Calculated properties

formula & space group & case & method & relative change in resistivity for a tenfold reduction in the assumed scattering rate [%] & paramagnetic DMFT electronic thermal conductivity at 600 K [W m⁻¹ K⁻¹] \\
\hline
Zr2Mn3Ni & P6_3/mmc & double counting: fixed, bands: r2scan, kelvin: 600 & r2SCAN+DMFT at 600 K with a fixed double counting & 9 & 12.3 \\